## Bi2CuSr (P4/nmm)
r2SCAN+rVV10 results
light transmittance τv of a 10 nm layer: 64 %
hyperbolic window width: 0.38 eV
mean imaginary part of the interband dielectric function from 800 to 2500 nm: 20

## Ba2TaNbO6 (Fm-3m)
r²SCAN results
light transmittance τv of a 10 nm layer: 91 %
mean imaginary part of the interband dielectric function from 800 to 2500 nm: 3.5